Simulation summary

compound & symmetry & functional & energy of formation [eV per atom] \\
\hline
KAg$_{2}$PS$_{4}$ & I-42m & optPBE-vdW & -0.6 \\
Ca$_{2}$AgAu intermetallic & Pmc2$_{1}$ & DFT (r2SCAN) & -0.6 \\